First-principles data

crystal  space group  theory  SOC-corrected r2SCAN band gap [eV]  expt.
BeZnSi2As4  I-4  r²SCAN + spin-orbit coupling  1.32  -
CdNiF6  R-3  r²SCAN + spin-orbit coupling  2.15  -
Ba2InAsO  P21/m  r²SCAN + spin-orbit coupling  0.84  -
RhAsSe  Pca2_1  r²SCAN + spin-orbit coupling  1.01  -
NaAg2AsS4  I-42m  r²SCAN + spin-orbit coupling  1.32  -
ordered CsI0.75Br0.25  Cmmm  r²SCAN + spin-orbit coupling  4.25  -
Cs3RbTl2F6  C2/m  r²SCAN + spin-orbit coupling  4.17  -
Ca3GaP3  Pnma  r²SCAN + spin-orbit coupling  0.92  -
Sr(SH)Br  P6_3mc  r²SCAN + spin-orbit coupling  4.30  -
Na6MgF8  Fm-3m  r²SCAN + spin-orbit coupling  7.37  -
C18H15FN2O2  P-1  r²SCAN + spin-orbit coupling  3.09  -
RbLaO2  P6_3/mmc  r²SCAN + spin-orbit coupling  4.01  -
cesium tetrabromomercurate (Cs2HgBr4)  Pnma  r²SCAN + spin-orbit coupling  2.75  -
Rb2HgTe2  Ibam  r²SCAN + spin-orbit coupling  1.36  -
C12H23NO4  Cc  r²SCAN + spin-orbit coupling  5.41  -
B2O3  C2/m  r²SCAN + spin-orbit coupling  5.38  B2O3 (amorphous): optical gap 7.2 eV